Compound, Space group, Functional, Cell volume [Å³], Number of formula units Z, Volume per atom [Å³]
NiSi2, Fm-3m, SevenNet-0 (machine-learned potential), 160.8, 4, 13.40